Calculated properties

According to r2SCAN meta-GGA, Al12Cu6Ba (space group R-3m, rhombohedral) has a width of hyperbolic range of 0.00 eV and a mean interband ε2 from 800 to 2500 nm of 61.
At the r2SCAN meta-GGA level, Zn6Ni6Sc (space group Immm, orthorhombic) shows a width of hyperbolic range of 0.00 eV and a mean interband ε2 from 800 to 2500 nm of 47.
At the r2SCAN meta-GGA level, Ca2Pt3CuGe4 (space group P-4m2) shows a width of hyperbolic range of 0.00 eV and a mean interband ε2 from 800 to 2500 nm of 38.
According to r2SCAN meta-GGA, Nd2MgNi2 (space group P4/mbm) has a width of hyperbolic range of 0.00 eV and a mean interband ε2 from 800 to 2500 nm of 47.
At the r2SCAN meta-GGA level, Rh3MgSc2 (space group P4/mmm, tetragonal) shows a width of hyperbolic range of 0.00 eV and a mean interband ε2 from 800 to 2500 nm of 37.
According to r2SCAN meta-GGA, BaAg2Ga2 (space group I4/mmm) has a width of hyperbolic range of 0.00 eV and a mean interband ε2 from 800 to 2500 nm of 29.
According to r2SCAN meta-GGA, La3Ag11 (space group Immm) has a width of hyperbolic range of 0.00 eV and a mean interband ε2 from 800 to 2500 nm of 43.
At the r2SCAN meta-GGA level, Nb2PtAl (space group P4/mmm) shows a width of hyperbolic range of 0.00 eV and a mean interband ε2 from 800 to 2500 nm of 53.
According to r2SCAN meta-GGA, Pt3Ag2Au (space group P-3m1) has a width of hyperbolic range of 0.00 eV and a mean interband ε2 from 800 to 2500 nm of 30.
At the r2SCAN meta-GGA level, ZnAu3Ca2 (space group Cm, monoclinic) shows a width of hyperbolic range of 0.00 eV and a mean interband ε2 from 800 to 2500 nm of 27.
At the r2SCAN meta-GGA level, Pt2Pd4Mg (space group C2/m, monoclinic) shows a width of hyperbolic range of 0.00 eV and a mean interband ε2 from 800 to 2500 nm of 74.
At the r2SCAN meta-GGA level, TiTa2Nb2 (space group C2/m) shows a width of hyperbolic range of 0.00 eV and a mean interband ε2 from 800 to 2500 nm of 47.